r2SCAN shifted to the HSE06 gap predicts that orthorhombic Ag2TiSnS4 (space group Pmn21) has a calculated absorption onset relative to the band gap of 0.04 eV, a photon energy hν at the 10 per micron onset of direct absorption of 2.09 eV, a direct contribution to the absorption coefficient at 589 nm of 11 per μm and an ideal solar conversion efficiency of a 0.5 micron thick PV cell without phonon-assisted absorption of 24.5 %.
r2SCAN+rVV10 shifted to the HSE06 gap predicts that rhombohedral Cs4NiAs2 (space group R-3m) has a calculated absorption onset relative to the band gap of 0.12 eV, a photon energy hν at the 10 per micron onset of direct absorption of 1.99 eV and an ideal solar conversion efficiency of a 0.5 micron thick PV cell without phonon-assisted absorption of 24.7 %.
r2SCAN shifted to the HSE06 gap gives rhombohedral YAgSeS (space group R-3m) a calculated absorption onset relative to the band gap of 0.11 eV, a photon energy hν at the 10 per micron onset of direct absorption of 2.91 eV, a direct contribution to the absorption coefficient at 589 nm of 0.00 per μm and an ideal solar conversion efficiency of a 0.5 micron thick PV cell without phonon-assisted absorption of 11.1 %.
r2SCAN+rVV10 shifted to the HSE06 gap gives AgHg2NpO6 (space group P-1) a calculated absorption onset relative to the band gap of 0.14 eV, a photon energy hν at the 10 per micron onset of direct absorption of 2.86 eV, a direct contribution to the absorption coefficient at 589 nm of 1.0 per μm and an ideal solar conversion efficiency of a 0.5 micron thick PV cell without phonon-assisted absorption of 19.9 %.